Calculated properties

DFT (r2SCAN) predicts that TlUO2(HSeO3)(SeO3) (P21/c) has an electrons per atom (filled shells, Tl 6s) of 1.9, a band centre from the valence band top (filled shells, Tl 6s) of -2.18 eV, an electrons per atom (filled shells, Tl 6p) of 0.5, a band centre from the valence band top (filled shells, Tl 6p) of -2.53 eV, an electrons per atom (filled shells, U 6d) of 1.7 and a band centre from the valence band top (filled shells, U 6d) of -3.51 eV. r²SCAN+rVV10 gives orthorhombic Al1 Ba3 Sb3 (Cmce) an electrons per atom (filled shells, Ba 5p) of 6.0, a band centre from the valence band top (filled shells, Ba 5p) of -13.47 eV, an electrons per atom (filled shells, Al 3p) of 2.1, an electrons per atom (filled shells, Sb 5s) of 1.7, a band centre from the valence band top (filled shells, Sb 5s) of -8.34 eV and an electrons per atom (filled shells, Sb 5p) of 4.5. DFT (r2SCAN) predicts that tetragonal Rh1 W2 (I4/mmm) has an electrons per atom (filled shells, W 5d) of 4.9, a band centre from the Fermi level (filled shells, W 5d) of -2.96 eV, an electrons per atom (filled shells, Rh 4d) of 8.2 and a band centre from the Fermi level (filled shells, Rh 4d) of -3.28 eV. r²SCAN+rVV10 predicts that tetragonal Hg1 Li3 Sb4 Sr2 (P-4m2) has an electrons per atom (filled shells, Hg 5d) of 9.9, a band centre from the Fermi level (filled shells, Hg 5d) of -7.84 eV, an electrons per atom (filled shells, Sb 5s) of 1.7, a band centre from the Fermi level (filled shells, Sb 5s) of -9.41 eV, an electrons per atom (filled shells, Sb 5p) of 4.4 and a band centre from the Fermi level (filled shells, Sb 5p) of -2.54 eV. DFT (r2SCAN) predicts that rhombohedral Pd6 Pt1 Si1 (R-3) has an electrons per atom (filled shells, Pd 4d) of 9.3, a band centre from the Fermi level (filled shells, Pd 4d) of -2.77 eV, an electrons per atom (filled shells, Pt 5d) of 9.1, a band centre from the Fermi level (filled shells, Pt 5d) of -2.52 eV, an electrons per atom (filled shells, Si 3p) of 2.4 and a band centre from the Fermi level (filled shells, Si 3p) of -4.77 eV. DFT (r2SCAN) predicts that Sc12C5O (C2/m) has an electrons per atom (filled shells, Sc 3d) of 1.7, a band centre from the Fermi level (filled shells, Sc 3d) of -1.92 eV, an electrons per atom (filled shells, C 2p) of 3.5, a band centre from the Fermi level (filled shells, C 2p) of -2.47 eV, an electrons per atom (filled shells, O 2p) of 5.0 and a band centre from the Fermi level (filled shells, O 2p) of -6.18 eV. r²SCAN+rVV10 predicts that monoclinic C2H8N4O3 (P21/c) has an electrons per atom (filled shells, C 2p) of 1.7, a band centre from the valence band top (filled shells, C 2p) of -5.90 eV, an electrons per atom (filled shells, H 1s) of 0.5, a band centre from the valence band top (filled shells, H 1s) of -7.35 eV, an electrons per atom (filled shells, O 2p) of 4.9 and a band centre from the valence band top (filled shells, O 2p) of -2.93 eV. r²SCAN+rVV10 gives triclinic C18H13NO2 (P-1) an electrons per atom (filled shells, N 2p) of 3.1 and a band centre from the valence band top (filled shells, N 2p) of -5.70 eV. DFT (r2SCAN) predicts that PdAuO2 (C2/m) has an electrons per atom (filled shells, Pd 4d) of 8.3, a band centre from the Fermi level (filled shells, Pd 4d) of -3.48 eV, an electrons per atom (filled shells, Au 5d) of 9.4, a band centre from the Fermi level (filled shells, Au 5d) of -3.45 eV, an electrons per atom (filled shells, O 2p) of 4.9 and a band centre from the Fermi level (filled shells, O 2p) of -5.11 eV. DFT (r2SCAN) gives orthorhombic Ga1 N1 Y3 (Cmcm) an electrons per atom (filled shells, Y 4d) of 1.8, a band centre from the Fermi level (filled shells, Y 4d) of -2.00 eV, an electrons per atom (filled shells, Ga 4s) of 1.2, a band centre from the Fermi level (filled shells, Ga 4s) of -6.13 eV, an electrons per atom (filled shells, Ga 4p) of 2.5 and a band centre from the Fermi level (filled shells, Ga 4p) of -1.45 eV. r²SCAN+rVV10 predicts that monoclinic C14H15NO2S2 (P21) has an electrons per atom (filled shells, N 2p) of 3.9, a band centre from the valence band top (filled shells, N 2p) of -3.09 eV, an electrons per atom (filled shells, S 3p) of 2.2 and a band centre from the valence band top (filled shells, S 3p) of -6.05 eV. DFT (r2SCAN) predicts that SrAg4In8 (I4/mmm) has an electrons per atom (filled shells, Ag 4d) of 9.8, a band centre from the Fermi level (filled shells, Ag 4d) of -5.43 eV, an electrons per atom (filled shells, In 5s) of 1.2, a band centre from the Fermi level (filled shells, In 5s) of -5.46 eV, an electrons per atom (filled shells, In 5p) of 2.2 and a band centre from the Fermi level (filled shells, In 5p) of -3.45 eV. DFT (r2SCAN) predicts that cubic As1 Co1 V6 (Pm-3) has an electrons per atom (filled shells, As 4p) of 3.8 and a band centre from the Fermi level (filled shells, As 4p) of -5.09 eV. DFT (r2SCAN) gives orthorhombic Eu1 Ge3 H2 K3 O10 (Pnma) an electrons per atom (filled shells, Ge 4s) of 0.6, a band centre from the valence band top (filled shells, Ge 4s) of -7.34 eV, an electrons per atom (filled shells, Ge 4p) of 1.0, a band centre from the valence band top (filled shells, Ge 4p) of -4.19 eV, an electrons per atom (filled shells, O 2p) of 5.0 and a band centre from the valence band top (filled shells, O 2p) of -2.56 eV. DFT (r2SCAN) gives Cs2Th(PO4)2 (I41/amd) an electrons per atom (filled shells, P 3p) of 1.0, a band centre from the valence band top (filled shells, P 3p) of -4.59 eV, an electrons per atom (filled shells, O 2p) of 5.0 and a band centre from the valence band top (filled shells, O 2p) of -2.30 eV. r²SCAN+rVV10 gives hexagonal Ag1 Sb1 Sr1 (P63/mmc) an electrons per atom (filled shells, Ag 4d) of 9.9, a band centre from the valence band top (filled shells, Ag 4d) of -5.51 eV, an electrons per atom (filled shells, Sb 5s) of 1.7, a band centre from the valence band top (filled shells, Sb 5s) of -9.89 eV, an electrons per atom (filled shells, Sb 5p) of 4.6 and a band centre from the valence band top (filled shells, Sb 5p) of -2.70 eV. DFT (r2SCAN) gives trigonal Al2 La2 Pd1 Pt3 (P3m1) an electrons per atom (filled shells, La 5d) of 2.0, a band centre from the Fermi level (filled shells, La 5d) of -2.84 eV, an electrons per atom (filled shells, La 4f) of 0.2, a band centre from the Fermi level (filled shells, La 4f) of -2.39 eV, an electrons per atom (filled shells, Pd 4d) of 9.3 and a band centre from the Fermi level (filled shells, Pd 4d) of -3.41 eV. r²SCAN+rVV10 predicts that orthorhombic Ba1 Co1 Sb2 (Cmcm) has an electrons per atom (filled shells, Sb 5p) of 3.9 and a band centre from the Fermi level (filled shells, Sb 5p) of -2.97 eV. r²SCAN+rVV10 gives monoclinic C12H8Cl2FeN4 (P21/c) an electrons per atom (filled shells, Fe 3d) of 6.2, a band centre from the valence band top (filled shells, Fe 3d) of -3.34 eV, an electrons per atom (filled shells, C 2p) of 2.4, a band centre from the valence band top (filled shells, C 2p) of -6.45 eV, an electrons per atom (filled shells, N 2p) of 3.4 and a band centre from the valence band top (filled shells, N 2p) of -5.32 eV. r²SCAN+U predicts that orthorhombic Mn1 O7 Y3 (C2221) has an electrons per atom (filled shells, Y 4d) of 1.1, a band centre from the valence band top (filled shells, Y 4d) of -2.30 eV, an electrons per atom (filled shells, Mn 3d) of 4.8, a band centre from the valence band top (filled shells, Mn 3d) of -3.44 eV, an electrons per atom (filled shells, O 2p) of 4.9 and a band centre from the valence band top (filled shells, O 2p) of -1.89 eV. DFT (r2SCAN) gives orthorhombic Ga2 La3 Zn9 (Immm) an electrons per atom (filled shells, Ga 4s) of 1.4, a band centre from the Fermi level (filled shells, Ga 4s) of -6.27 eV, an electrons per atom (filled shells, Ga 4p) of 3.0 and a band centre from the Fermi level (filled shells, Ga 4p) of -2.64 eV. DFT (r2SCAN) predicts that BaCa2In6O12 (P-6) has an electrons per atom (filled shells, O 2p) of 5.1 and a band centre from the valence band top (filled shells, O 2p) of -1.55 eV. DFT (r2SCAN) predicts that Ba3Rh2O7 (I4/mmm) has an electrons per atom (filled shells, Ba 5p) of 5.9, a band centre from the Fermi level (filled shells, Ba 5p) of -11.41 eV, an electrons per atom (filled shells, Rh 4d) of 7.0, a band centre from the Fermi level (filled shells, Rh 4d) of -3.64 eV, an electrons per atom (filled shells, O 2p) of 5.1 and a band centre from the Fermi level (filled shells, O 2p) of -3.11 eV. DFT (r2SCAN) predicts that TiNbP2 (P-3m1) has an electrons per atom (filled shells, Ti 3d) of 2.9, a band centre from the Fermi level (filled shells, Ti 3d) of -2.38 eV, an electrons per atom (filled shells, Nb 4d) of 4.3, a band centre from the Fermi level (filled shells, Nb 4d) of -3.05 eV, an electrons per atom (filled shells, P 3p) of 3.7 and a band centre from the Fermi level (filled shells, P 3p) of -3.88 eV. DFT (r2SCAN) gives tetragonal As1 Ge3 La2 Pd4 (P4mm) an electrons per atom (filled shells, Ge 4s) of 1.4, a band centre from the Fermi level (filled shells, Ge 4s) of -8.94 eV, an electrons per atom (filled shells, Ge 4p) of 2.8, a band centre from the Fermi level (filled shells, Ge 4p) of -3.21 eV, an electrons per atom (filled shells, As 4s) of 1.5 and a band centre from the Fermi level (filled shells, As 4s) of -11.66 eV. DFT (r2SCAN) gives cubic Pd21 Si6 Y2 (Fm-3m) an electrons per atom (filled shells, Y 4d) of 1.8, a band centre from the Fermi level (filled shells, Y 4d) of -2.95 eV, an electrons per atom (filled shells, Pd 4d) of 9.3, a band centre from the Fermi level (filled shells, Pd 4d) of -3.19 eV, an electrons per atom (filled shells, Si 3p) of 2.7 and a band centre from the Fermi level (filled shells, Si 3p) of -4.49 eV. DFT (r2SCAN) predicts that rhombohedral O8 S2 Sn1 Tl1 (R-3) has an electrons per atom (filled shells, Tl 6s) of 2.0, a band centre from the valence band top (filled shells, Tl 6s) of -3.89 eV, an electrons per atom (filled shells, Tl 6p) of 0.4, a band centre from the valence band top (filled shells, Tl 6p) of -5.38 eV, an electrons per atom (filled shells, Sn 5s) of 1.3 and a band centre from the valence band top (filled shells, Sn 5s) of -5.42 eV. DFT (r2SCAN) gives ZrCoIn (Pmma) an electrons per atom (filled shells, Zr 4d) of 3.1, a band centre from the Fermi level (filled shells, Zr 4d) of -2.03 eV, an electrons per atom (filled shells, Co 3d) of 7.8, a band centre from the Fermi level (filled shells, Co 3d) of -1.83 eV, an electrons per atom (filled shells, In 5s) of 1.1 and a band centre from the Fermi level (filled shells, In 5s) of -6.11 eV. DFT (r2SCAN) predicts that Na3As (P63/mmc) has an electrons per atom (filled shells, As 4s) of 1.8, a band centre from the valence band top (filled shells, As 4s) of -9.01 eV, an electrons per atom (filled shells, As 4p) of 4.8 and a band centre from the valence band top (filled shells, As 4p) of -0.85 eV. DFT (r2SCAN) predicts that monoclinic In1 Pt1 Sr3 (C2/m) has an electrons per atom (filled shells, Pt 5d) of 9.5, a band centre from the Fermi level (filled shells, Pt 5d) of -2.75 eV, an electrons per atom (filled shells, In 5s) of 1.6, a band centre from the Fermi level (filled shells, In 5s) of -5.12 eV, an electrons per atom (filled shells, In 5p) of 2.9 and a band centre from the Fermi level (filled shells, In 5p) of -1.07 eV. DFT (r2SCAN) gives monoclinic Ga2 In2 Mg7 (C2/m) an electrons per atom (filled shells, Ga 4p) of 3.2 and a band centre from the Fermi level (filled shells, Ga 4p) of -2.86 eV. r²SCAN+rVV10 gives orthorhombic Ca3 Sc1 Te4 (Cmmm) an electrons per atom (filled shells, Sc 3d) of 1.8, a band centre from the Fermi level (filled shells, Sc 3d) of -2.74 eV, an electrons per atom (filled shells, Te 5s) of 1.8, a band centre from the Fermi level (filled shells, Te 5s) of -12.32 eV, an electrons per atom (filled shells, Te 5p) of 5.2 and a band centre from the Fermi level (filled shells, Te 5p) of -3.91 eV.